{"compound": "Ag2HgSI2", "space_group": "Cmc21", "method": "r²SCAN+SOC", "undoped Seebeck coefficient (900 K) [μV/K]": -753}
{"compound": "K2TiWN4", "space_group": "I-4", "method": "PBEsol0+SOC", "calculated smallest direct gap [eV]": 3.859, "shear modulus (Hill average) [GPa]": 30.01, "Young's modulus (Hill average) [GPa]": 77.79, "elastic constant C11 [GPa]": 128.3, "elastic constant C12 [GPa]": 25.55, "elastic constant C13 [GPa]": 45.92}
{"compound": "Hf6CuIn2", "space_group": "P-62m", "method": "r²SCAN", "mean Bader charge (Hf) [e]": 0.83, "mean Bader charge (Cu) [e]": -1.98, "mean Bader charge (In) [e]": -1.50}
{"compound": "vanadium(V) oxyfluoride", "space_group": "Pc", "method": "r²SCAN+rVV10", "exfoliation energy [meV/Å²]": 16.2, "exfoliation energy [meV/atom]": 44, "layer step in vacuum level [eV]": 0.16, "layer thickness between outermost nuclei [Å]": 3.07}
{"compound": "Ba2LuO4", "space_group": "I4/mmm", "method": "r²SCAN", "elastic constant (C11) [GPa]": 171, "elastic constant (C12) [GPa]": 48.6, "elastic constant (C13) [GPa]": 65.2, "elastic constant (C33) [GPa]": 172, "elastic constant (C44) [GPa]": 38.1, "elastic constant (C66) [GPa]": 49.1}
{"compound": "PaHSBr", "space_group": "R3m", "method": "r²SCAN+rVV10", "site moments (Pa) [μB]": 0.72}
{"compound": "K2Ca2Si2O7", "space_group": "P6_3/mmc", "method": "r²SCAN", "density [g/cm³]": 2.72, "energy above competing phases [meV/atom]": 72, "cohesive energy [eV/atom]": 5.59}
{"compound": "Ni5Cu (110)", "space_group": "P4/mmm", "system": "5.2 Å thick layer", "method": "r²SCAN", "mean distance to the nearest neighbour [Å]": 2.421, "distance between the film's outermost nuclei [Å]": 3.507, "shortest distance between two atoms [Å]": 2.405}
{"compound": "SrGa2SnO6", "space_group": "R-3", "system": "at 600 K", "method": "r²SCAN", "cubic forces at classical thermal displacements percent of harmonic": 20, "four phonon percent of heat carrying phonons scattering": 9, "tunnelling percent of conductivity": 15}
{"compound": "Ca2AsAt", "space_group": "R-3m", "method": "r²SCAN+rVV10", "hole mass (in the ab plane) [m_e]": 1.3, "hole mass (along c) [m_e]": 2.1}
{"compound": "monoclinic zirconium dioxide", "system": "calcium-titanium pair (CaZr–TiZr)", "method": "HSE", "remark": "the host may rearrange around Ca_Zr–Ti_Zr(+1); a lower state of Ca_Zr–Ti_Zr(+1) may be missing; the host may rearrange around Ca_Zr(0); the host may rearrange around Ti_Zr(+2)", "binding energy (positive if they attract) (Fermi level at the host's own trapped hole's level) [eV]": 0.81}
{"compound": "BaCrSeO6", "space_group": "C2", "method": "HSE", "calculated band gap [eV]": 2.89}
{"compound": "TiAgIn (001)", "space_group": "C2/m", "system": "9.6 Å thick layer", "method": "DFT-LDA", "remark": "doubtful: a label or description may not fit the structure that was computed", "magnetic moment [μB per atom]": 0.28}
{"compound": "Ba2TiS4", "space_group": "P2_1/m", "system": "nitrogen-on-sulfur substitution (NS), 4f position, fractional coordinates -0.01, 0.01, 0.72", "method": "HSE", "transition level above valence band (+2/+1) [eV]": 0.13, "transition level below conduction band (+2/+1) [eV]": 3.18, "transition level above valence band (+1/-1) [eV]": 1.09, "transition level below conduction band (+1/-1) [eV]": 2.21}
{"compound": "PaTcIn", "space_group": "C2/m", "method": "r²SCAN", "mean interband ε2 from 800 to 2500 nm": 35}
{"compound": "InxAl1−xAs (x = 0.0625)–ZnSe heterointerface, pseudomorphic on GaAs(110)", "method": "HSE06+SOC", "hole barrier from the first layer into the second [eV]": 0.595, "calculated first layer's gap [eV]": 1.90, "calculated second layer's gap [eV]": 2.32}
{"compound": "Ti2Si2AsSe", "space_group": "P4mm", "method": "r²SCAN", "permittivity at 633 nm (ε1)": 14, "permittivity at 633 nm (ε2)": 20}
{"compound": "Ti2O(PO4)2", "space_group": "P-1", "system": "silicon-on-titanium substitution (SiTi), most favourable growth environment for this defect, position 2i, (x, y, z) = (0.14, 0.38, 0.31)", "method": "r²SCAN with HSE06 band edges", "formation energy with Fermi level at valence band top (charge +1) [eV]": -0.86, "formation energy with Fermi level at valence band top (charge 0) [eV]": 0.33}
{"compound": "Rb2HgSe", "space_group": "Fm-3m", "method": "HSE", "volume [Å³ per atom]": 36.4}
{"compound": "cubic diamond (carbon)", "system": "boron-phosphorus pair (BC–PC)", "method": "HSE", "remark": "shallow levels aren't counted", "only stable charge [e]": 0}
{"compound": "LaTi2O5", "space_group": "Pmmn", "method": "HSE", "sizes of the largest moments within atomic spheres (Ti) [μB]": 0.47}
{"compound": "C6H4Cu2N4S2", "space_group": "P21/c", "method": "r²SCAN and r²SCAN+rVV10", "static dielectric constant": 4.7}
{"compound": "ZnBeSiO4", "space_group": "R3", "method": "HSE", "calculated band gap [eV]": 6.13}
{"compound": "Sn4Se4S", "space_group": "Cm", "method": "HSE", "remark": "doubtful: it includes the strain energy of another functional's geometry", "energy of mixing from Sn4S5 and Sn4Se5 in the I4/m structure [meV/atom]": 2.223}